DFT results

formula & symmetry & theory & result \\
\hline
SrZrIr2Al & I-4m2 & r2SCAN meta-GGA & bare Drude plasma energy 3.41 eV; minimum unscreened plasma energy over polarizations 3.22 eV; first (lowest) plasmon energy 14.20 eV; solar absorptance of an opaque sample 49 %; light transmittance τ$_v$ of a 10 nm layer 26 %; width of the hyperbolic frequency range 0.00 eV \\
ScCuAg & #129 & r2SCAN meta-GGA & Im ε$_{inter}$ at ħω = 0.5 eV 44; Im ε$_{inter}$ at ħω = 0.75 eV 17; Im ε$_{inter}$ at ħω = 1 eV 12; Im ε$_{inter}$ at ħω = 1.25 eV 19; Im ε$_{inter}$ at ħω = 1.5 eV 17; Im ε$_{inter}$ at ħω = 2 eV 18 \\
hexagonal delafossite YCuO$_2$ & - & r2SCAN meta-GGA & rate of change of the top mode's frequency with pressure 6.7 cm-1/GPa; Grüneisen constant of the highest-frequency vibration 1.13; minimum phonon Gruneisen parameter with a low-frequency cutoff of 50 cm-1 -0.5; B 124 GPa \\
La2Zn5Ge3 & Ibam & r2SCAN meta-GGA & abs. cross section per particle volume (small sphere in water, 400–700 nm) 12 μm²/μm³; abs. cross section per particle volume (small sphere in water, 700–1350 nm) 4.5 μm²/μm³ \\